r²SCAN run on Sc3Cu4Bi2O6 (P-3m1, no. 164), (0001) slab finished: work function = 4.21 eV